r2SCAN+rVV10 gives F-43m ScNiBi(110) on Fm-3m KI(110) a work of separation (WoS) of 0.43 J/m², a shortest distance across the interface of 2.68 Å and an interface dipole Δ of 1.70 eV.